r2SCAN gives NpPt₂Ge₂ (neptunium platinum germanide) (I4/mmm, #139) (remark: not the ground state; doubtful: it relaxed to a cell whose proportions differ from the given one's by over 8%) a unit cell volume (Z = 2) of 188.8 Å³.

rVV10 gives ZnSeO₄ (I4₁/a, #88) a unit cell volume (24 atoms) of 295.9 Å³.

HSE12 predicts that Ta₃Rh₅ intermetallic (Amm2, #38) has a unit cell volume (Z = 2) of 239.2 Å³ and a volume per atom of 14.95 Å³.

rev-vdW-DF2 gives half-Heusler ScAuSn (F-43m) a unit cell volume of 270.1 Å³, a number of atoms in the cell of 12 and a volume per atom of 22.51 Å³.

PBEsol predicts that MnWSi₂ (manganese tungsten silicide) (Amm2, #38) has a unit cell volume of 103.6 Å³, a number of formula units Z of 2 and a volume per atom of 12.95 Å³.

PBEsol gives Ga₅AlN₆ (gallium aluminum nitride) (P3m1, #156) a unit cell volume (12 atoms) of 134.8 Å³.

SCAN predicts that SnSe₂ (tin selenide) (Fd3̄m, #227) has a unit cell volume (Z = 16) of 1297 Å³ and a volume per atom of 27.01 Å³.

N12 predicts that Rh₂PtAl intermetallic (P4/mmm, #123) has a unit cell volume (4 atoms) of 55.84 Å³.

r2SCAN gives Nb₄TaSe₂S₂ (C2/m, #12) a unit cell volume (Z = 2) of 324.2 Å³ and a volume per atom of 18.01 Å³.

SevenNet-l3i5 (machine-learned potential) gives Hf₅MoRu₄ intermetallic (P4/mmm, #123) a unit cell volume (10 atoms) of 173.8 Å³ and a volume per atom of 17.38 Å³.

r2SCAN gives Sc₃AsS₂ (Immm, #71) a unit cell volume of 223.7 Å³ and a number of atoms in the cell of 12.

PBE+rVV10L gives paraelectric LiNbO3 (R-3c) a unit cell volume (hexagonal axes) of 329.1 Å³ and a number of formula units Z of 6.

r2SCAN predicts that SrCuIrO6 (C2) has a unit cell volume (18 atoms) of 243.7 Å³.

HSE06 gives OsO2 (P42/mnm) a unit cell volume (6 atoms) of 64.26 Å³ and a volume per atom of 10.71 Å³.

r2SCAN predicts that VSrO₃F (Pnma, #62) has a unit cell volume of 368.2 Å³ and a number of formula units Z of 4.

PBEsol predicts that 1T-PdTe₂ has a unit cell volume of 71.58 Å³, a number of formula units Z of 1 and a volume per atom of 23.86 Å³.

SCAN predicts that Cs2PtF6 (Fm-3m) has a unit cell volume of 731.7 Å³ and a number of formula units Z of 4.

vdW-DF3-opt2 predicts that Dy4GaSbS9 (Aea2) has a unit cell volume of 2569 Å³ and a number of atoms in the cell of 120.

PET-OMAD-S (machine-learned potential) predicts that WC-type MoN has a unit cell volume of 19.79 Å³ and a number of formula units Z of 1.

PET-OMAD-S (machine-learned potential) gives Au₄B₄TeSSe₆ (P1, #1) a unit cell volume of 295.0 Å³ and a number of formula units Z of 1.

PET-OMAD-S (machine-learned potential) predicts that ordered RuAl₀.₇₅Ga₀.₂₅ (Im3̄m, #229) has a unit cell volume (16 atoms) of 211.0 Å³ and a volume per atom of 13.19 Å³.

PBE+D3(BJ) gives 1T-HfS₂ a unit cell volume (Z = 1) of 64.68 Å³.

r2SCAN+D3(BJ) gives TeAsI (P6₃mc, #186) a unit cell volume (6 atoms) of 191.8 Å³.

PET-OMAD-S (machine-learned potential) predicts that In₃YAl₂N₆ (indium yttrium aluminum nitride) (Cm, #8) has a unit cell volume of 337.5 Å³ and a number of atoms in the cell of 24.

r2SCAN predicts that Ca₄YMg₅ intermetallic (P4/mmm, #123) has a unit cell volume (10 atoms) of 305.7 Å³.

PBEsol gives Au₄In₃Sn₃ intermetallic (P3m1, #156) a unit cell volume (10 atoms) of 230.7 Å³.

r2SCAN gives IrP (iridium phosphide) (Pnma, #62) a unit cell volume (8 atoms) of 115.7 Å³.

PBEsol predicts that SrTaNiAs₂ (strontium tantalum nickel arsenide) (I4̄m2, #119) has a unit cell volume of 201.1 Å³ and a number of formula units Z of 2.

r2SCAN gives W₃Ni intermetallic (P4/mmm, #123) a unit cell volume of 1164 Å³ and a number of atoms in the cell of 80.

HSE06 gives RbLi₂Br₃ (rubidium lithium bromide) (Immm, #71) a unit cell volume (Z = 2) of 335.2 Å³ and a volume per atom of 27.93 Å³.

HSE06 gives Cs₂Ge₂O₃ (I2₁3, #199) a unit cell volume of 646.0 Å³ and a number of formula units Z of 4.

r2SCAN predicts that Ti₄In₂GaC₂ (titanium indium gallium carbide) (P6₃/mmc, #194) has a unit cell volume (Z = 2) of 274.1 Å³ and a volume per atom of 15.23 Å³.